{"formula": "Ac4N2S3", "sg": "Pnnm, no. 58", "xc": "r2SCAN+rVV10", "minimum actinium–nitrogen bond distance d_min [Å]": 2.43, "minimum actinium–sulfur bond distance d_min [Å]": 3.00}
{"formula": "Ba2CoRuO6", "sg": "C2/m, no. 12", "xc": "r2SCAN+U", "minimum cobalt–oxygen bond distance d_min [Å]": 1.87, "minimum ruthenium–oxygen bond distance d_min [Å]": 1.92, "minimum barium–oxygen bond distance d_min [Å]": 2.83}
{"formula": "NaAg2AsO4", "sg": "I-42m, no. 121", "xc": "DFT-r2SCAN", "minimum arsenic–oxygen bond distance d_min [Å]": 1.70, "minimum sodium–oxygen bond distance d_min [Å]": 2.28, "minimum silver–oxygen bond distance d_min [Å]": 2.34}
{"formula": "Ir3InB", "sg": "R-3m, no. 166", "xc": "DFT-r2SCAN", "minimum iridium–boron bond distance d_min [Å]": 2.14, "minimum iridium–indium bond distance d_min [Å]": 2.80}
{"formula": "CuScTeO6", "sg": "P42nm, no. 102", "xc": "DFT-r2SCAN", "minimum tellurium–oxygen bond distance d_min [Å]": 1.93, "minimum copper–oxygen bond distance d_min [Å]": 2.00, "minimum scandium–oxygen bond distance d_min [Å]": 2.05}
{"formula": "YInBi", "sg": "I4/mmm", "xc": "r2SCAN+rVV10", "minimum yttrium–bismuth bond distance d_min [Å]": 3.19, "minimum yttrium–indium bond distance d_min [Å]": 3.21}
{"formula": "PrHI2", "sg": "R3m, no. 160", "xc": "r2SCAN+rVV10", "minimum praseodymium–hydrogen bond distance d_min [Å]": 2.39, "minimum praseodymium–iodine bond distance d_min [Å]": 3.23}
{"formula": "Ba4InO", "sg": "I41/a, no. 88", "xc": "DFT-r2SCAN", "minimum barium–oxygen bond distance d_min [Å]": 2.54, "minimum barium–indium bond distance d_min [Å]": 3.62}